{"formula": "YPtAs (10-12)", "sg": "P-6m2", "xc": "r2SCAN", "surface energy [J/m2]": 1.25}
{"formula": "SrCa2NAs", "sg": "P4/mmm", "xc": "HSE06", "calculated band gap [eV]": 1.06}
{"formula": "Sr2Pt4InAl3", "sg": "P-4m2", "xc": "r2SCAN", "electrons per atom (filled shells, Pt 5d)": 9.2, "band centre from the Fermi level (filled shells, Pt 5d) [eV]": -3.57, "electrons per atom (filled shells, In 5s)": 1.2, "band centre from the Fermi level (filled shells, In 5s) [eV]": -5.99, "electrons per atom (filled shells, In 5p)": 2.2, "band centre from the Fermi level (filled shells, In 5p) [eV]": -3.40}
{"formula": "calcium carbide", "sg": "I4/mmm", "case": "-3.6% biaxial strain in the (110) plane", "xc": "PBEsol", "hole mass (harmonic mean over directions) [m_e]": 1.725, "energy relative to the unstrained cell [meV/atom]": 28.07, "mean in-plane stress, positive in tension [GPa]": -8.754}
{"formula": "Ti6IrGa3", "sg": "P21/m", "xc": "r2SCAN", "magnetic moment [μB/atom]": 0.02}
{"formula": "V2Cr2SiB6", "sg": "Cmmm", "xc": "r2SCAN", "density [g/cm³]": 5.49, "energy above competing phases [meV/atom]": 17, "cohesive energy [eV/atom]": 5.83, "states at Fermi level [per eV per atom]": 0.38}
{"formula": "KAuNpTe3", "sg": "Cmcm", "xc": "r2SCAN+rVV10", "calculated least direct gap [eV]": 0.54, "calculated band gap with spin-orbit coupling [eV]": 0.53}
{"formula": "BaMg2Bi2(0001) covered by SiC2N4(111)", "xc": "r2SCAN+rVV10", "shortest distance across [Å]": 1.97}
{"formula": "L10 NiFe", "xc": "PBEsol", "formation energy [eV/atom]": -0.06}
{"formula": "In3Ga3AlSb7", "sg": "Cm", "case": "Cd atom occupying an In lattice site (site 2 of 3), 1 in 9", "xc": "HSE06", "substitution energy [eV]": 0.72}
{"formula": "Y4AsPSe2", "sg": "P2/m", "xc": "r2SCAN", "elastic constant (C44) [GPa]": 69.6, "elastic constant (C55) [GPa]": 68.6, "elastic constant (C66) [GPa]": 56.2, "elastic constant (C15) [GPa]": -21.2, "elastic constant (C25) [GPa]": 21.7, "elastic constant (C35) [GPa]": 0.2}
{"formula": "glassy Si71H29 (2.056 g/cm3)", "xc": "r2SCAN+rVV10", "remark": "a learned potential made the glass", "pressure [GPa]": 2.8}
{"formula": "FeNi3", "sg": "C2/m", "xc": "r2SCAN", "absorption of a small sphere in water (400 to 700 nm) [μm²/μm³]": 13, "absorption of a small sphere in water (700 to 1350 nm) [μm²/μm³]": 4.4}
{"formula": "RbCr2PaO8", "sg": "C2/m", "xc": "r2SCAN shifted to the HSE06 gap", "refractive index at 589 nm (along b)": 2.10, "refractive index at 589 nm (nearly perpendicular to the ab plane)": 2.12, "refractive index at 589 nm (at 8° from a)": 2.26}
{"formula": "C5H8N4O4", "sg": "Cc", "xc": "r2SCAN+rVV10", "bulk over shear modulus": 2.85, "longitudinal sound speed [km/s]": 4.30, "transverse sound speed [km/s]": 2.10, "mean sound speed [km/s]": 2.36, "Debye temperature [K]": 339, "minimum lattice thermal conductivity [W/(m K)]": 1.1}
{"formula": "Pd2CuAu", "sg": "P4/mmm", "xc": "r2SCAN", "interband ε2 (3 eV)": 10, "interband ε2 (5 eV)": 5.4}
{"formula": "C22H28N2O6", "sg": "P-1", "xc": "r2SCAN+rVV10", "electrons per atom (filled shells, N 2p)": 3.9, "band centre from the valence band top (filled shells, N 2p) [eV]": -7.52}
{"formula": "NbRuSi", "sg": "P-6m2", "xc": "PBEsol", "remark": "without LO-TO splitting", "highest zone-center phonon [cm-1]": 372}
{"formula": "BaRhZn3", "sg": "Pm-3m", "xc": "r2SCAN", "reflectance (450 nm) [%]": 35, "reflectance (550 nm) [%]": 33, "reflectance (633 nm) [%]": 32, "reflectance (650 nm) [%]": 32}
{"formula": "Fe2GaGe", "sg": "I4/mmm", "xc": "r2SCAN", "magnetic moment [μB/atom]": 0.00}
{"formula": "Sr4CaMg2", "sg": "R-3m", "xc": "r2SCAN", "colour CIELAB (L*)": 83, "colour CIELAB (a*)": 1, "colour CIELAB (b*)": 9, "colour CIELAB (C*)": 9}
{"formula": "Cs2Li4BiAs", "sg": "Pmm2", "xc": "r2SCAN+rVV10", "field gradient Vzz (Bi) [×10²¹ V/m²]": -19.0, "field gradient's asymmetry (Bi)": 0.95, "quadrupole coupling size (Bi) [MHz]": 193, "highest NQR line (Bi) [MHz]": 29.7, "field gradient Vzz (As) [×10²¹ V/m²]": 4.09, "field gradient's asymmetry (As)": 0.34}
{"formula": "Gd3NbO7(010) covered by LuPd(100)", "xc": "r2SCAN+rVV10", "shortest distance across [Å]": 2.17, "interface dipole [eV]": 0.46}
{"formula": "K2PdSe2", "sg": "Immm", "xc": "r2SCAN and r2SCAN+rVV10", "highest polar longitudinal frequency [cm-1]": 248}
{"formula": "FeCoPt2Ni2", "sg": "P-6m2", "case": "at 6 GPa", "xc": "PBEsol+DMFT", "largest lasting moment of a d shell in the paramagnet [μB]": 2.596, "largest instantaneous moment of a d shell [μB]": 2.804}
{"formula": "GST124", "sg": "R3m", "case": "N atom occupying a Te lattice site, site 3a at 0 0 0.44", "xc": "r2SCAN+rVV10 with HSE06 band edges", "transition level above valence band (0/-1) [eV]": 0.00, "transition level below conduction band (0/-1) [eV]": 0.40}
{"formula": "Rb8PbGe3S12", "sg": "Cm", "xc": "r2SCAN+rVV10", "magnetic moment [μB/atom]": 0.00}
{"formula": "Sc2O2S", "sg": "P63/mmc", "xc": "AMSET without the carriers' screening of phonons (r2SCAN's bands fitted to HSE06's, with spin-orbit coupling)", "mobility of holes at 600 K by AMSET [cm²/(V s)]": 7, "peak power factor with holes at 600 K by AMSET [μW/(cm K²)]": 7.7, "Seebeck coefficient with 10¹⁹ holes per cm³ at 600 K by AMSET [μV/K]": 429, "peak figure of merit with holes at 600 K for an assumed lattice": 0.33, "mobility of holes at 600 K by AMSET along the second-best axis [cm²/(V s)]": 10, "rate at which polar phonons scatter holes in the pure crystal at 600 K [per ps]": 232.6}
{"formula": "NbRu2Ni", "sg": "P4/mmm", "case": "-3.6% biaxial strain in the (100) plane, other dimensions held", "xc": "r2SCAN", "mean distance to the nearest neighbour [Å]": 2.577, "shortest distance from Ru to its first shell of neighbours [Å]": 2.577, "longest distance from Ru to its first shell of neighbours [Å]": 2.666}
{"formula": "Li2MnInS4", "sg": "P2/m", "xc": "r2SCAN", "magnetisation [T]": 0.33, "spin polarisation at Fermi level [%]": 100}
{"formula": "anatase titanium dioxide", "case": "Mg atom occupying a Ti lattice site", "xc": "HSE06", "metastable transition level above valence band (0/-1) [eV]": 1.30, "metastable transition level below conduction band (0/-1) [eV]": 2.35, "metastable transition level above valence band (-1/-2) [eV]": 0.93, "metastable transition level below conduction band (-1/-2) [eV]": 2.72}
{"formula": "AgAlTe2(103) on top of AgGaTe2(103), lattice match 3", "xc": "r2SCAN+rVV10", "remark": "not checked against measurements", "valence offset (film less substrate) [eV]": -0.26, "conduction offset (film less substrate) [eV]": 0.71}